Computed values

At the r²SCAN level, Ir3Mn2La (space group P6/mmm) shows a shear modulus G of 78.5 GPa, a Young's modulus of 204 GPa, a Poisson's ratio of 0.30, a D_calc of 13.1 g/cc, a bulk modulus (K) of 168 GPa and an elastic anisotropy index Aᵁ of 0.02.
At the r²SCAN+U level, CrV3O7 (space group P-1) shows a shear modulus G of 101 GPa and a Young's modulus of 260 GPa.
According to r²SCAN, CoRh2Ir8 (space group C2/m) has a shear modulus G of 205 GPa, a Young's modulus of 512 GPa, a Poisson's ratio of 0.25, a D_calc of 19.6 g/cc, a bulk modulus (K) of 340 GPa and an elastic anisotropy index Aᵁ of 0.23.
At the r²SCAN level, Nb2CoGa3 (space group P63/mmc) shows a shear modulus G of 105 GPa and a Young's modulus of 262 GPa.